DFT results

| Formula | Space group | Theory | Remark | Result |
|---|---|---|---|---|
| Sr2RuCoO6 | C2/m | DFT-PBEsol | - | volume of the unit cell (Z = 2) 224.8 Å³ |
| C10H10Cl2CdN6O2 | P-1 | rVV10 | doubtful: the cell isn't fully relaxed | volume of the unit cell 332.5 Å³; number of formula units Z 1 |
| NaClF6 | No. 148 | DFT-HSE06 | - | volume of the unit cell (hexagonal axes) 320.3 Å³; number of formula units Z 3 |
| Cu2IrS4 | No. 74 | DFT-r2SCAN | - | volume of the unit cell (28 atoms) 472.1 Å³; volume per atom 16.86 Å³ |
| GaSnO(BO3) | No. 62 | r²SCAN+rVV10 | - | volume of the unit cell 342.7 Å³; number of formula units Z 4 |
| SrPbSSe | No. 123 | PET-MAD-S 1.6 (machine-learned potential) | - | volume of the unit cell 114.6 Å³; number of atoms in the cell 4 |
| K2SnGeH6 | Pmc21 | r²SCAN+rVV10 | - | volume of the unit cell 339.6 Å³; number of atoms in the cell 20 |
| Cu2CdSiS4 | No. 121 | HSEsol | - | volume of the unit cell (16 atoms) 300.3 Å³ |
| cubic perovskite CsSnI3 | - | DFT-PBE | - | volume of the unit cell (Z = 1) 247.9 Å³ |
| PbGe | No. 216 | WC | - | volume of the unit cell 254.0 Å³; number of formula units Z 4; volume per atom 31.75 Å³ |
| CdGaSbS | No. 160 | DFT (LDA) | - | volume of the unit cell (hexagonal axes) 308.9 Å³; number of atoms in the cell 12 |
| Hf3Ni3As4 | No. 220 | r²SCAN+rVV10 | - | volume of the unit cell 622.8 Å³; number of formula units Z 4 |
| TiPt2Se4Te2 | No. 8 | r²SCAN+D3(BJ) | - | volume of the unit cell (Z = 2) 417.4 Å³ |
| A-site-ordered perovskite DyCu3Fe4O12 | - | r²SCAN+U | - | volume of the unit cell 398.8 Å³; number of formula units Z 2 |
| Bi2S3 | No. 166 | PBE+D3(BJ) | - | volume of the unit cell (hexagonal axes) 381.8 Å³; number of formula units Z 3 |
| AuIn3 | No. 59 | DFT-PBEsol | - | volume of the unit cell (8 atoms) 184.0 Å³ |